Calculated properties

SrIrPdSi₂ [I4̄m2] by r2SCAN -> bandgap calculated with spin–orbit coupling (SOC) 0.00 eV
RbNaCo₂Cl₈ [P1] by HSE06 -> calculated bandgap energy 2.5 eV
Ca₂Ag₉Sn [R3̄m] by r2SCAN -> heat of formation -0.1 eV/atom
Tm5S7 [C2/m], (311) surface by r2SCAN+rVV10 -> work function Φ 3.2 eV